Simulation summary

r²SCAN predicts that BaAu<sub>2</sub>ZnAl in I-4m2, No. 119 has a free-carrier plasma energy without interband screening of 4.96 eV, a minimum unscreened plasma energy over polarizations of 3.38 eV, an energy of the lowest-lying plasmon of 8.51 eV, a plasmonic figure of merit −ε′/ε″ at 633 nm of 0.56, a solar energy absorption of an opaque layer of 34 % and a visible transmittance T<sub>vis</sub> at a film thickness of 10 nm of 25 %. r²SCAN gives SrFePtO<sub>6</sub> in P312, No. 149 a closest Fe–O contact distance of 1.84 Å, a closest Pt–O contact distance of 1.96 Å and a closest Sr–O contact distance of 2.51 Å. r²SCAN gives CuMgZn2S4 in I-42m a n(Cu 3d) per atom summed over filled states of 9.5, a barycentre of the filled part of the Cu 3d band referenced to the Fermi energy of -2.08 eV, a n(Zn 3d) per atom summed over filled states of 10, a barycentre of the filled part of the Zn 3d band referenced to the Fermi energy of -6.31 eV, a n(S 3p) per atom summed over filled states of 5.2 and a barycentre of the filled part of the S 3p band referenced to the Fermi energy of -2.71 eV. r²SCAN predicts that Co<sub>3</sub>PtNi<sub>2</sub> in I4<sub>1</sub>/amd, No. 141 has a c<sub>13</sub> of 194.4 GPa, a c<sub>33</sub> of 313.6 GPa, a c<sub>44</sub> of 164.8 GPa, a maximum spin magnetic moment on a single atom of 2.039 Bohr magnetons, a Hill-averaged Poisson ratio of 0.292 and a longitudinal acoustic velocity (polycrystalline average) of 5.604 km s⁻¹. r²SCAN gives NbPd<sub>2</sub> in Immm, No. 71 a spin polarization of the current (negative for minority spin) of 0.00 %, a min. plasma freq. over all directions of 4.47 eV, a largest principal value of the plasma frequency tensor of 7.07 eV, a resistivity scaling figure of merit ρ<sub>0</sub> × λ of 8.5 10⁻¹⁶ Ω m², a product of bulk resistivity and mean free path along the most favourable axis of 6.1 10⁻¹⁶ Ω m² and a resistivity times electron mean free path along the axis where the product is largest of 15.6 10⁻¹⁶ Ω m². r²SCAN gives KBe2AlF8 in R-3m a convex hull distance ΔE<sub>hull</sub> of 38 meV/atom, a crystal binding energy relative to isolated atoms of 5.13 eV per atom and a ρ<sub>calc</sub> of 2.38 g/cm^3. MACE-MPA-0 (machine-learned potential) gives ScAg3As2O8 in C2/m (+1.6% biaxial strain in the (100) plane) a volume of 14.4 Å³ per atom. HSE predicts that BaCe<sub>2</sub>NpN<sub>5</sub> in Immm, No. 71 has a calculated band gap E<sub>g</sub> of 0.52 eV. r²SCAN gives TaNb<sub>6</sub>Pd in I4/mmm, No. 139 a n(Ta 5d) per atom summed over filled states of 4.0, a barycentre of the filled part of the Ta 5d band referenced to the Fermi energy of -1.75 eV, a n(Nb 4d) per atom summed over filled states of 4.2, a barycentre of the filled part of the Nb 4d band referenced to the Fermi energy of -1.93 eV, a n(Pd 4d) per atom summed over filled states of 9.1 and a barycentre of the filled part of the Pd 4d band referenced to the Fermi energy of -3.93 eV. r²SCAN+rVV10 gives W3MoTe2Se6 in P-6m2 a convex hull distance ΔE<sub>hull</sub> of 26 meV/atom, a crystal binding energy relative to isolated atoms of 4.88 eV per atom, a ρ<sub>calc</sub> of 8.73 g/cm^3 and a heat of formation with spin-orbit effects included of -0.491 eV per atom. r²SCAN gives ThNi<sub>2</sub>Si<sub>2</sub>(1 0 2) in I4/mmm, No. 139 (NSP calculation) a surface energy γ of 1.70 J/m2. r²SCAN predicts that BaAu<sub>3</sub>Ga in I4mm, No. 107 has a n(Ba 5p) per atom summed over filled states of 6.0, a barycentre of the filled part of the Ba 5p band referenced to the Fermi energy of -13.77 eV, a n(Au 5d) per atom summed over filled states of 9.7, a barycentre of the filled part of the Au 5d band referenced to the Fermi energy of -4.56 eV, a n(Ga 4s) per atom summed over filled states of 1.5 and a barycentre of the filled part of the Ga 4s band referenced to the Fermi energy of -6.69 eV.